formula, space group, case, functional, remark, result
Ba2PdAu, P21/m, (001) surface, r2SCAN meta-GGA, -, work function Φ 2.1 eV
Mo3ZnS4, No. 1, -, r2SCAN meta-GGA, -, net magnetic moment μ 0.0 Bohr magnetons per atom
NbHfC2, No. 166, -, DFT (PBEsol), -, room-temperature resistivity 18 μΩ cm
MnAsO4, No. 65, -, r²SCAN+U, -, largest atomic magnetic moment 3.27 μB; μ_0M_s 0.00 T; magnetic energy difference ΔE = E_other − EFM (lowest-energy other order) -61 meV per magnetic atom
Cr3O8, P-1, -, r²SCAN+U, -, largest atomic magnetic moment 1.62 μB; μ_0M_s 0.00 T; magnetic energy difference ΔE = E_other − EFM (lowest-energy other order) -6.4 meV per magnetic atom
CaAl2Si2-type Mg2BaAs2, No. 164, -, PET-MAD-S 1.6 (machine-learned potential), -, formation energy from the elements -1.2 eV per atom
D022 TiAl3, I4/mmm, -, AM05, -, volume per atom 16 A^3/atom
cubic perovskite HgCsF3, -, at 2.5 GPa, DFT (PBEsol), without LO-TO splitting, maximum zone-center phonon frequency (no LO-TO splitting) 393 cm-1
KGeTe, No. 63, -, r2SCAN meta-GGA, -, theoretical density 3.54 g/cm3; energy relative to the most stable decomposition products 260 meV per atom; cohesive energy (E_coh) 2.82 eV per atom; DOS at EF 0.39 per eV per atom
PaPS, No. 129, -, r²SCAN+rVV10, -, theoretical density 8.43 g/cm3; energy relative to the most stable decomposition products 27 meV per atom; cohesive energy (E_coh) 6.02 eV per atom; DOS at EF 1.05 per eV per atom
Fe2PbSrO5, No. 123, -, r2SCAN meta-GGA, -, largest atomic magnetic moment 3.53 μB; μ_0M_s 0.00 T; magnetic energy difference ΔE = E_other − EFM (lowest-energy other order) -366 meV per magnetic atom
LaCo3O6, C2/m, temperature: 300, r²SCAN+U, -, "maximum directional κL at 300 K from the r2SCAN+U phonon Boltzmann transport equation 45.83 W/m·K; average κL at 300 K without isotope scattering (r2SCAN+U, phonon BTE) 31.63 W/m·K; Γ_4ph/Γ_total of heat-carrying phonons at 300 K (r2SCAN+U, BTE) 3 %; Λ50 (r2SCAN+U phonon BTE, 300 K) 36.5 nm"